Simulation summary

the N-ended TaN(0001) (tungsten carbide type)–Cu(111) interface was studied in r2SCAN+rVV10, where its work of separation equals 2.97 J/m2, its work of adhesion (limited to the metal's work of cohesion) equals 2.97 J/m2, its Young–Dupré contact angle equals 53 ° and its equilibrium interfacial distance d0 equals 1.59 angstrom. Within r2SCAN+rVV10, Si3Ge(110) [P-4m2] [diamond structure (100)]/ZnSiAs2(100) [I-42d], fit 2 is found to have a work of separation of 2.87 J/m2 and a shortest interfacial contact distance of 2.32 angstrom.